Computed values

At the HSE06 level, tetragonal silica (I-4, #82) shows a calculated energy gap of 7.47 eV. As measured, SiO2 (phase not stated) has a band gap of 9.0 eV (300 K).

According to r²SCAN, ZnAlON (Pmc21) (at 600 K) has an a-axis phonon thermal conductivity κph of 14 W/mK, a b-axis lattice thermal conductivity of 9.2 W/mK and a lattice thermal conductivity along the c axis of 11 W/mK.

At the r2SCAN+U level, NiAu2GaO6 (C2/c) shows a 11 component of the elastic stiffness tensor in Voigt notation of 354 GPa, a 12 component of the elastic stiffness tensor in Voigt notation of 126 GPa, a 13 component of the elastic stiffness tensor in Voigt notation of 140 GPa, a 22 component of the elastic stiffness tensor in Voigt notation of 341 GPa, a 23 component of the elastic stiffness tensor in Voigt notation of 63.6 GPa and a 33 component of the elastic stiffness tensor in Voigt notation of 190 GPa.

At the HSE06+SOC level, electrons in the conduction band of orthorhombic ZrMgN2 (Pnma, #62) shows a thermopower at 600 K for a doping level of 1e+18 cm⁻³ of -579 μV/K, a thermopower at 600 K for a doping level of 1e+19 cm⁻³ of -382 μV/K, a thermopower at 600 K for a doping level of 1e+20 cm⁻³ of -191 μV/K and a thermopower at 600 K for a doping level of 1e+21 cm⁻³ of -60 μV/K.

At the r²SCAN level, Ba2InSn (P21/m) shows a number of 5s electrons per tin atom in filled states of 1.6, a DOS-weighted average of E − E_VBM over occupied Sn 5s states of -6.64 eV, a number of 5p electrons per tin atom in filled states of 3.7 and a DOS-weighted average of E − E_VBM over occupied Sn 5p states of -1.26 eV.

According to r²SCAN, monoclinic Ag2Ba5 (C2/c, #15) has an ωp of 1.45 eV, an rms electron group velocity at EF of 1.94 ×10⁵ m/s, a min. plasma freq. of 1.24 eV and a ħω_p (max) of 1.69 eV.

At the MACE-MPA-0 (machine-learned potential) level, rhombohedral Zn2Au2Pd (R-3m, #166) (ε_biax = -0.5% in the (0001) plane) (remark: without LO-TO splitting) shows a highest optical phonon frequency at Γ of 159 1/cm.

According to r²SCAN, LaY2Rh (Cmcm) has an average La Bader charge of 0.61 e, an average Y Bader charge of 0.96 e and an average Rh Bader charge of -2.54 e.

According to rev-vdW-DF2, HfSn2S5Se (Cm) (at 1.5 GPa) has a V/N of 22.4 Å^3/atom.

According to r2SCAN shifted to the HSE06 gap, orthorhombic PdCa4N2 (Cmcm, #63) has a refractive index n (λ → ∞) of 3.60, an ε∞ of 12.9, a refractive index at 589 nm of 3.21, a birefringence Δn at long wavelengths of 0.952, a double refraction for 589 nm light of 2.086 and an absorption threshold for vertical transitions at α = 1 μm⁻¹ of 0.94 eV.

At the PBEsol+DMFT level, the neutral Va_Mn defect in tetragonal AgMnSc2C (P4/mmm, #123) (30-site supercell) (remark: not the ground state) shows a largest persistent d-electron local moment in the paramagnet of 3.048 μB and a largest unscreened (instantaneous) d-shell local moment of 3.311 μB.

According to r2SCAN+rVV10, cubic Bi3La (Pm-3m, #221) has a La 5d partial density of states at the Fermi level per eV per La atom of 0.42, a La 4f partial density of states at the Fermi level per eV per La atom of 0.17, a Bi 6s partial density of states at the Fermi level per eV per Bi atom of 0.033 and a Bi 6p partial density of states at the Fermi level per eV per Bi atom of 0.47.